First-principles data

| Formula | Space group | Functional | abs. cross section per particle volume (small sphere in water, 400–700 nm) [μm²/μm³] | abs. cross section per particle volume (small sphere in water, 700–1350 nm) [μm²/μm³] |
|---|---|---|---|---|
| Y4MgZnAl2 | R-3m | r2SCAN | 14 | 3.7 |